Calculated properties

1. Hf$_{18.9}$Si$_{11.7}$La$_{5.8}$O$_{50.9}$N$_{12.7}$ glass: r2SCAN+rVV10 (remark: a learned potential made the glass) Cahill-Watson-Pohl minimum thermal conductivity at T = 300 K 0.88 W/(m·K), high-temperature limit of the Cahill-Pohl minimum thermal conductivity 0.98 W/(m·K), longitudinal acoustic (LA) sound velocity v$_{LA}$ 4.85 km s⁻¹, transverse elastic wave velocity 2.52 km s⁻¹
2. (101) MgZn$_2$O$_3$ surface (Cc, No. 9), MgZn$_2$O$_3$ termination above MgZn$_2$O$_3$, from the bulk band edges: r2SCAN meta-GGA CBM depth below vacuum 3.98 eV
3. Be$_2$SiSe$_4$ (I-42m, No. 121), bands: hse06, direction: fastest, kelvin: 300, field: 100, length: 50: ensemble Monte Carlo (on r2SCAN's valleys corrected by HSE06) electron drift mobility in the field direction from Monte Carlo simulation 180 cm²/Vs
4. Sc$_3$Si$_5$ on top of Si (001), with segregated Ir: r2SCAN with HSE06 band edges (remark: this method failed its lab check) φ$_{Bn}$ 0.12 eV, φ$_{Bp}$ 0.99 eV
5. NaLi2F3 (I4/mmm): PET-MAD-S 1.6 (machine-learned potential) volume 10.5 Å³ per atom
6. SnSTe (P6$_3$mc, No. 186): PBEsol+D3(BJ) theoretical VBM–CBM gap 0.00 eV
7. La$_2$InSbTe$_6$ (Cm, No. 8): vdW-DF3-opt2 volume 36.3 Å³ per atom
8. CaSi$_2$ on top of 6H-SiC (0001): r2SCAN with HSE06 band edges (remark: this method failed its lab check) φ$_{Bn}$ 0.75 eV, φ$_{Bp}$ 2.16 eV